HfNb<sub>2</sub>Si (space group I-4, no. 82) / r²SCAN / density 9.10 g/cm³ / cohesive energy 6.46 eV/atom / states at Fermi level 0.67 per eV per atom
Li<sub>2</sub>MgGeS<sub>4</sub> (space group P-42m, no. 111) / r²SCAN / highest vibration at Γ, without the longitudinal shift 433 cm⁻¹ / strongest Raman line between 120 and 400 cm⁻¹ 365 cm⁻¹ / scattering efficiency of the strongest Raman line between 120 and 400 cm⁻¹ 261.9 10⁻⁹ per cm and steradian / scattering efficiency of all the Raman lines between 120 and 400 cm⁻¹, longitudinal ones aside 428.4 10⁻⁹ per cm and steradian / share of the strongest Raman line between 120 and 400 cm⁻¹ in the spectrum's area 58 %
SrIn<sub>3</sub>Sn (space group I4mm, no. 107) / GGA-PBEsol / density 6.20 g/cm³ / states at Fermi level 0.33 per eV per atom
Li4RhH4 (space group I4/m) / r²SCAN / resistivity at 300 K 16 μΩ cm
Li2Ba2Te3 (space group R-3m) / GGA-PBE / volume 35 Å³/atom
iridium monoboride (space group Pm-3m, no. 221) / GGA-PBE / volume 10 Å³/atom
KAgSe (space group P4/nmm, no. 129) / r2SCAN+rVV10, averaged at 300 K / mean hole mass 0.89 mₑ
Eu<sub>2</sub>RhPd (space group Fm-3m, no. 225) / r²SCAN / formation energy -0.5 eV/atom